Computed values

| crystal | symmetry | case | theory | remark | result |
|---|---|---|---|---|---|
| CaMgAl4C4 | #10 | wavelength: 405, thickness: 400, diameter: 20, bias: 0.8, gap: HSE06, bands: semilocal, shift: -0.2 | a photodiode's simulation (drift-diffusion from r2SCAN and HSE06, with an input set by hand) | with an input set by hand | PD bandwidth 18.18 GHz; QE at 405 nm 58 %; bandwidth-efficiency product 10.46 GHz; saturation current density J_sat 6529.6 A/cm² |
| KTmMo2O8 | #60 | - | a photodiode's simulation (drift-diffusion, with HSE06's gap and AMSET on r2SCAN's bands) | - | PD bandwidth 0.29 GHz; bandwidth-efficiency product 0.29 GHz; saturation current density J_sat 37.0 A/cm²; QE at 213 nm 100 % |
| Li4PbO4 (lithium orthoplumbate) | #63 | - | a photodiode's simulation (drift-diffusion, with HSE06's gap and AMSET on r2SCAN's bands) | - | PD bandwidth 10.163 GHz; bandwidth-efficiency product 10.16 GHz; saturation current density J_sat 740.9 A/cm²; QE at 213 nm 100 % |